Cs2RbScF6 (Fm-3m) | DFT-LDA | volume of the conventional unit cell (40 atoms) 762.5 Å³
MgZn2Te3 (P3m1, no. 156) | DFT (PBEsol) | volume of the unit cell (6 atoms) 178.2 Å³
β-Mg2Si | TM | unit cell volume 248.4 Å³ | number of formula units Z 4
La4InGa2 (R-3m, no. 166) | r2SCAN meta-GGA | conventional cell volume (hexagonal axes, Z = 3) 640.3 Å³ | volume per atom 30.49 Å³
TlMnMoO6 (P312) | r2SCAN+U | volume of the conventional unit cell (Z = 1) 111.2 Å³
Pd2Bi3 (I4/mmm, no. 139) | r2SCAN+rVV10 | unit cell volume 232.7 Å³ | number of formula units Z 2
Ba6Se4S (C2/m, no. 12) | SOGGA11 | cell volume V 868.9 Å³ | number of atoms in the cell 22 | volume per atom 39.50 Å³
Hf3ZrO8 (Cmmm, no. 65) | MACE-MPA-0 (machine-learned potential) | cell volume 264.5 Å³ | number of atoms in the cell 24